First-principles data

orthorhombic CaTi2O4 (#63) (double counting: following, kelvin: 600) was studied in PBEsol+DMFT at 600 K, where its magnetic ions' share of the states at the poorer edge of the gap by DMFT, taken as 0 if there is no gap or a wide band sets it equals 0.0 %. Within PBEsol+DMFT at 600 K, orthorhombic Y3FeO6 (#38) (double counting: following, kelvin: 600) is found to have a magnetic ions' share of the states at the poorer edge of the gap by DMFT, taken as 0 if there is no gap or a wide band sets it of 43 %. Within PBEsol+DMFT at 600 K, tetragonal CdMnO2 (#122) (double counting: following, kelvin: 600) is found to have a magnetic ions' share of the states at the poorer edge of the gap by DMFT, taken as 0 if there is no gap or a wide band sets it of 0.0 %. YFe4B4 (P42/n) (double counting: fixed, kelvin: 600) was studied in PBEsol+DMFT at 600 K with a fixed double counting, where its magnetic ions' share of the states at the poorer edge of the gap by DMFT, taken as 0 if there is no gap or a wide band sets it equals 0.0 %.